r2SCAN predicts that In2PdPt2ZnZr3 [Amm2] (remark: metallic, and in good metals electrons carry most of the heat) has a ratio of bulk modulus to shear modulus of 2.24, a speed of sound (longitudinal) of 4.70 km s⁻¹, a transverse speed of sound of 2.49 km s⁻¹, an average sound velocity of 2.78 km s⁻¹, a Debye temperature TD of 311 K and a κph,min of 0.76 W/mK.
r²SCAN shifted to the HSE06 gap predicts that Rb2Mo2O7 [Ama2] has a refractive index along the a axis at 589 nm of 1.94, a b-axis refractive index at 589 nm of 1.90 and a refractive index nc at 589 nm of 1.89.
r²SCAN + spin-orbit coupling gives holes in Hg4S3Te [Pmn2_1] (remark: The undoped crystal's own electrons and holes change the coefficient by 10 μV/K or more up to 10¹⁹ per cm³ at 300 K, up to 10²⁰ at 600 K and up to 10²⁰ at 900 K, and the second set's often at heavier doping and lower temperature too. Those values, of which some even have their sign reversed, hang on the gap, and on giving electrons and holes the same relaxation time. r2SCAN usually makes a gap too narrow) a S at carrier concentration 1e+18 cm⁻³ and T = 600 K of -67 μV K⁻¹, a S at carrier concentration 1e+19 cm⁻³ and T = 600 K of -16 μV K⁻¹, a S at carrier concentration 1e+20 cm⁻³ and T = 600 K of 189 μV K⁻¹ and a S at carrier concentration 1e+21 cm⁻³ and T = 600 K of 91 μV K⁻¹.
r2SCAN gives Gd2O5Ti [Pnma] a mean phonon frequency ⟨ω⟩ for Gd atoms of 135 cm^-1, a mean phonon frequency ⟨ω⟩ for Ti atoms of 365 cm^-1 and a mean phonon frequency ⟨ω⟩ for O atoms of 415 cm^-1.